{"compound": "BN", "space_group": "F-43m", "method": "TASK", "calculated excess of the least direct gap over the band gap in TASK [eV]": 4.91}
{"compound": "Ba2CdZnO4", "space_group": "Cm", "method": "TASK", "calculated excess of the least direct gap over the band gap in TASK [eV]": 0.08}